DFT results

PbPt2O4 (space group P-1), (10-1) surface, ending in half a plane of Pb over O; r²SCAN; mean surface excess energy per unit area 1.21 J/m^2; mean tensile surface stress τ (in-plane average) 0.9 N/m
NaGeAs (space group R3m), same cell size and shape as NaGeP; PBE0; theoretical smallest valence-to-conduction band gap at the same k-point 2.890 eV
La3AgIn3 (space group C2/m); r²SCAN; mean atomic volume 30.4 Å3/atom
Sn2Si5C6Ge (space group R3m), N_C (site 4 of 6), 1-in-18 replacement; HSE; energy of substitution 0.59 eV
La2Be29Si4 (space group P321), element: Si; r²SCAN; surface energy for the energetically favored orientation and termination 1.11 J/m^2; work function Φ for the most stable facet and termination 4.81 eV; top-view Si coverage of the most stable facet 87 %
LiInAlSi2N5 (space group P21); HSE; mean atomic volume 10.7 Å3/atom
Bi2SSe2 (010) (space group Pnma), 8.1 Å thin film; HSE; theoretical electronic band gap 2.25 eV
AgPb2Br5 (space group C2/c), at 2 GPa; GGA-PBEsol; wavenumber of the lowest-lying optical phonon at the Brillouin zone centre (negative if imaginary) 18.39 cm^-1; average electronic part of the relative permittivity 6.914; direction-averaged n(0) 2.630
In3Te4 (space group R-3m); r2SCAN+rVV10; linear thermal expansion coefficient α_a at 300 K 17.0 ppm/°C; thermal expansion coefficient along the b axis at 300 K 17.0 ppm/°C; linear thermal expansion coefficient along the c axis at 300 K 26.0 ppm/°C
EuMn2P2 (space group P-3m1); r2SCAN+SOC; total magnetic moment per atom 2.31 Bohr magnetons per atom
RbTlH2Cl4 (space group I422); r2SCAN shifted to the HSE06 gap with spin–orbit coupling; photon energy hν at the 1 per micron onset of direct absorption 4.55 eV; theoretical E_onset − E_g 0.08 eV; photon energy hν at the 10 per micron onset of direct absorption 5.06 eV; absorption coefficient at 589 nm from direct transitions 0.00 per μm; maximum theoretical PV efficiency for a 0.5-micrometer-thick absorber (direct absorption only) 0.0 %
anatase (titania), v_O-H_i associate; r²SCAN (remark: the atom fills the vacancy); ε(+3/+1) − E_v 2.31 eV
MgZnTe2 (space group P-4m2), -0.75% biaxial strain in the (001) plane; r2SCAN+D4; theoretical smallest valence-to-conduction band gap at the same k-point 2.296 eV
Sr3Rh4As4 (space group I-43m); r²SCAN; ε_2^inter(3 eV) 9.1; ε_2^inter(5 eV) 6.8
junction between β-Al0.5Ga1.5O3 and β-AlIn0.25Ga0.75O3 on β-AlIn0.25Ga0.75O3(001); a dielectric-dependent hybrid with spin–orbit coupling (remark: this method failed a lab check: barrier for holes); VBO (β-Al0.5Ga1.5O3 − β-AlIn0.25Ga0.75O3) 0.129 eV
Na2PdC2 (space group P-3m1); r²SCAN; electron Fröhlich coupling constant 0.752; electron polaron binding energy 18 meV; m*_pol (electron) 0.28 m_0; α_h 1.76; stabilisation energy of the hole polaron 47 meV; effective mass of the hole polaron 1.6 m_0